Computed values

1. NRuSr2Zn (space group No. 123): r²SCAN average volume per atom 22.0 Å3/atom
2. Ba8As5S (space group I-4): r2SCAN+rVV10 worst-axis resistivity scaling figure of merit ρ0 × λ 59.4 ×10⁻¹⁶ Ω m²
3. BSCCO-2212 (Bi2CaCu2O8Sr2) (space group No. 37): r2SCAN+U+rVV10 absolute value of the nuclear quadrupole coupling constant of calcium 1.31 MHz, max. NQR freq. (Ca) 0.280 MHz, electric field gradient Vzz at Bi -79.5 ×10²¹ V/m², (Vxx − Vyy)/Vzz at the Bi site 0.37, absolute value of the nuclear quadrupole coupling constant of bismuth 811 MHz, max. NQR freq. (Bi) 134 MHz
4. CuPt-ordered InAs0.5P0.5, Sn dopant on an In site (Sn_In), Wyckoff site 3a, x = 0, y = 0, z = 0: HSE donor level (0/1+) above Ev 0.83 eV, donor level (0/1+) below Ec 0.00 eV